Computed values

the Ti3SiC2 (0001)/CaMg2N2 (0001) interface was studied in r2SCAN+rVV10 (remark: this method failed a lab check: work of separation), where its work of separation W_sep equals 2.26 J m-2.

the BeTe (100)/ZnTe (110) interface was studied in r2SCAN+rVV10, where its work of separation W_sep equals 0.300 J m-2, its shortest distance across the interface equals 2.37 Å and its interface dipole Δ equals 1.02 eV.

Within r2SCAN+rVV10, I4/mcm Nb5Si3(100) on Fm-3m TaN(100) is found to have a work of separation W_sep of 3.12 J m-2, a shortest distance across the interface of 2.16 Å and a work function difference (Nb5Si3 minus TaN) of 0.789 eV.

the LaRu2 (110)/Fe3Si (110) interface was studied in r2SCAN+rVV10, where its work of separation W_sep equals 3.85 J m-2, its shortest distance across the interface equals 2.40 Å and its work function difference (LaRu2 minus Fe3Si) equals -1.24 eV.

Within r2SCAN+rVV10, the RuSb2 (010)/ZrSe2 (0001) interface is found to have a work of separation W_sep of 0.202 J m-2, a shortest distance across the interface of 2.71 Å and an interface dipole Δ of -0.398 eV.

Within r2SCAN+rVV10, the Ti2AlN (0001)/LaMg3 (111) interface is found to have a work of separation W_sep of 2.59 J m-2, a shortest distance across the interface of 2.88 Å and a work function difference (Ti2AlN minus LaMg3) of 1.18 eV.

the LaOF (001)/Ba2ZnO3 (001) interface was studied in r2SCAN+rVV10, where its work of separation W_sep equals 1.16 J m-2, its shortest distance across the interface equals 2.58 Å and its interface dipole Δ equals 1.89 eV.

the GaSb (111)A/Ag2BaS2 (0001) interface was studied in r2SCAN+rVV10, where its work of separation W_sep equals 0.86 J m-2, its shortest distance across the interface equals 2.38 Å and its interface dipole Δ equals 0.23 eV.

Within r2SCAN+rVV10, the NaRhO2 (0001)/CuInS2 (101) interface is found to have a work of separation W_sep of 0.771 J m-2, a shortest distance across the interface of 2.71 Å and an interface dipole Δ of -3.40 eV.

the Au (100)/FeAs2 (101) interface, coincidence cell 2 was studied in r2SCAN+rVV10 (remark: this method failed a lab check: work of separation), where its work of separation W_sep equals 2.22 J m-2.

F-43m GaSb(110) on Fm-3m GeTe(110) was studied in r2SCAN+rVV10, where its work of separation W_sep equals 0.808 J m-2, its shortest distance across the interface equals 2.74 Å and its interface dipole Δ equals -0.0603 eV.

the HoTe (100)/Rh (100) interface was studied in r2SCAN+rVV10, where its work of separation W_sep equals 3.06 J m-2, its shortest distance across the interface equals 2.55 Å and its work function difference (HoTe minus Rh) equals -1.74 eV.

the TiN (100)/CaCd2Sb2 (10-11) interface was studied in r2SCAN+rVV10 (remark: this method failed a lab check: work of separation), where its work of separation W_sep equals 0.651 J m-2.

Within r2SCAN+rVV10, the Ga2AsP (112) [zincblende (110)]/Si (100) interface, coincidence cell 4 is found to have a work of separation W_sep of 1.39 J m-2, a shortest distance across the interface of 2.32 Å and an interface dipole Δ of -0.0489 eV.

the Sn (100)/SrNiF6 (11-20) interface was studied in r2SCAN+rVV10 (remark: this method failed a lab check: work of separation), where its work of separation W_sep equals 1.80 J m-2.

Within r2SCAN+rVV10, the Nb3Pt (100)/GeSe (001) interface (remark: this method failed a lab check: work of separation) is found to have a work of separation W_sep of 2.65 J m-2.